First-principles data

When CuInO8W2 (No. 15) (at 600 K) is calculated with r2SCAN meta-GGA, the median group velocity of heat-carrying phonons along the direction of highest thermal conductivity is 1.9 km/s and the median lifetime of heat-carrying phonons along the direction of highest thermal conductivity is 3.0 ps.

When In2MgN4Sn (No. 121) is calculated with HSE06 hybrid DFT, the calculated band gap is 1.34 eV.

We ran r²SCAN+rVV10 on IrO2 (100) grown on NbSb2 (001) and found that its work per unit area to separate the interface into two free surfaces is 3.77 J m-2, its shortest nearest-neighbour distance across the interface is 1.93 angstrom and its work function difference (IrO2 minus NbSb2) is 2.44 eV.

We ran r2SCAN meta-GGA on MgScSn4 (No. 140) and found that its absorptive part of the interband relative permittivity at 3 eV is 19 and its absorptive part of the interband relative permittivity at 5 eV is 5.8.

When KTe3O6F (R-3) is calculated with r2SCAN meta-GGA (remark: without LO-TO splitting), the ω_max(Γ) is 734 cm^-1.

We ran r²SCAN+U and HSE06 on NiUO4 (Imma) and found that its position of the strongest infrared absorption band is 557 cm^-1, its I_IR of the strongest band is 2086 km/mol, its combined IR intensity of all vibrational modes is 5957 km/mol and its frequency of the highest polar LO mode is 781 cm^-1.

We ran RPA, on RPBE's structures on a (010)-oriented surface of BTiW (No. 63) and found that its ΔE_ads of CO at the RPA level is -2.98 eV.

When C10H18Br2N4S2Sn (No. 2) (+1.2% uniaxial strain along [010]) is calculated with r²SCAN+D3(BJ) (remark: doubtful: the cells may differ in a second way, such as a distortion that only some of them made, so their differences needn't come from the stated change), the hole effective mass (harmonic mean over directions) is 3.847 mₑ and the E_strain is -0.863 meV/atom.

When BiCr2O6Sc (No. 146) is calculated with r²SCAN+U and HSE06 (remark: signs depend on the cell's orientation), the d11 coefficient is 0.6 pC/N, the d14 coefficient is -1.5 pC/N, the d15 coefficient is 0.0 pC/N, the d22 coefficient is 1.0 pC/N, the d31 coefficient is 0.9 pC/N and the d33 coefficient is -10.6 pC/N.

When Na2S2O8 (sodium persulphate) (No. 2) is calculated with r2SCAN meta-GGA, the effective mass m_n* for electrons 15° away from the c axis is 6.5 mₑ and the conduction-band effective mass at 8° to the b direction is 24 mₑ.

When IrPdRh (No. 164) is calculated with r2SCAN meta-GGA, the mean Bader atomic volume of rhodium is 13.8 Å^3, the mean Bader atomic volume of iridium is 14.3 Å^3 and the mean Bader atomic volume of palladium is 14.6 Å^3.

We ran r2SCAN meta-GGA on Al3Ca2Cu2 (No. 12) and found that its elastic stiffness C11 is 97.5 GPa, its elastic stiffness C12 is 32.9 GPa, its elastic stiffness C13 is 26.8 GPa, its elastic stiffness C22 is 144 GPa, its elastic stiffness C23 is 50.8 GPa and its elastic stiffness C33 is 132 GPa.

We ran HSE06 hybrid DFT on a (11-20)-oriented surface of Au2Pt (No. 164) (7.1 Å film) and found that its calculated band gap is 0.00 eV.

We ran B3LYP on Cu2O2Sr (No. 141) and found that its atomic volume is 15.5 A^3/atom.

When As7Cu3LiO32SSr8 (No. 1) is calculated with r²SCAN+U, the crystallographic density D_x is 4.11 g/cm^3 and the E_hull (compound itself excluded from the hull) is 21 meV/atom.

When Tb_Sr in Al2Se4Sr (No. 66) is calculated with r²SCAN+rVV10 with HSE06 band edges, the ZPL position for hole capture by a center of charge 0 is 3.18 eV, the E_rel (h⁺ capture at q = 0) is 0.20 eV, the peak emission energy E_em for hole capture at charge 0 (if radiative) is 2.97 eV and the PL FWHM (300 K, hole capture, initial charge 0) is 0.24 eV.